DFT results

formula; symmetry; theory; remark; result
Ca2BN; C2/m; r2SCAN+rVV10; -; "luminous transmittance T_lum for a 10 nm thin film 58 %; hyperbolic window width 0.00 eV; interband ε2 averaged over 800–2500 nm 14"
Pt(111)/La-terminated X1 oxyorthosilicate-type La2SiO5(010); -; r2SCAN+rVV10; this method failed a lab check: a work of adhesion's change between two substrates; "W_sep 1.12 J m-2; work of adhesion (capped at twice the metal surface energy) 1.12 J m-2; θc 118 deg"